DFT results

HSE06 gives MgCoBr4 in C2/m, no. 12 a calculated band-gap energy of 3.67 eV.
r2SCAN+rVV10 gives TlCaScBr6 in P-31c a distance to the convex hull of 29 meV atom⁻¹, an energy of cohesion of 3.79 eV atom⁻¹, a mass density of 4.17 g cm⁻³ and an E_form (SOC) of -1.808 eV atom⁻¹.
r2SCAN+rVV10 predicts that ordered GaSb0.5P0.5 in P-4m2, no. 115 has an energy separation ΔE to the next valence band of 0.00 eV.
HSE06 predicts that SOBr2 in Pca21 has a calculated smallest direct band-gap energy Eg,dir of 3.65 eV and a bandgap calculated with spin–orbit coupling (SOC) of 3.56 eV.
r²SCAN gives Tb2Hf2O5S2 in I4/mmm, no. 139 an electron band mass of 0.57 m₀.
r²SCAN predicts that BaCuTiS3 in Cmcm, no. 63 (300 K) has a cutoff frequency for 50% of the phonon heat transport in 100 nm grains of 70 1/cm and a cutoff frequency for 90% of the phonon heat transport in 100 nm grains of 157 1/cm.
HSE06 gives the (110) surface of AgCu9 in Pmmm (4.2 Å film) a mean density of states in a window of roughly ±0.2 eV centred on EF of 0.225 states/eV per atom.
Stillinger-Weber (force field) gives Hg3S2Te in R3m, no. 160 a V/N of 27.6 Å^3/atom.
r2SCAN+SOC gives p-type carriers in AgBiMo2O8 in I-4m2, no. 119 a Seebeck coefficient S at T = 300 K and doping concentration 1e+18 cm⁻³ of 683 μV K⁻¹, a Seebeck coefficient S at T = 300 K and doping concentration 1e+19 cm⁻³ of 485 μV K⁻¹, a Seebeck coefficient S at T = 300 K and doping concentration 1e+20 cm⁻³ of 289 μV K⁻¹ and a Seebeck coefficient S at T = 300 K and doping concentration 1e+21 cm⁻³ of 108 μV K⁻¹.
r²SCAN gives Cu2SiS3 in Cmc21, no. 36 (-3% isotropic strain within the (001) plane) (remark: without LO-TO splitting) a highest optical phonon frequency at Γ of 581 1/cm.
r²SCAN gives FeIr2 in C2/m, no. 12 an electronic density of states N(EF) with SO coupling of 0.80 per eV per atom and a cohesion energy calculated with SO coupling of 5.88 eV atom⁻¹.
r2SCAN+rVV10 predicts that amorphous Zn66Hf17Sn17 oxide (remark: a learned potential made the glass) has a harmonic phonon specific heat at 500 K of 0.461 J/g·K and a harmonic phonon specific heat at 600 K of 0.474 J/g·K.